Computed values

Formula, Space group, Case, Method, Result
Zr2Zn2Al, I4/mmm, -, DFT-r2SCAN, volume per atom 17.7 Å³ per atom
Ga2Al2As2O9, Pbam, temp. 600 K, DFT-r2SCAN, κL along a in a single 100 nm grain 2.1 W m-1 K-1; intragranular κ_lat along the b axis (grain size 100 nm) 2.1 W m-1 K-1
P-4m2 InGaP2(112) [zincblende (110)] on F-43m AlAs(110), -, -, r2SCAN+rVV10, work of separation per unit area 1.94 J/m2; smallest cross-interface atomic separation 2.36 angstrom; interface dipole potential step ΔV 0.0333 eV
Mg3ZnO4, Cm, "neutral Zn vacancy, Zn-rich", DFT-r2SCAN, E_f 6.77 eV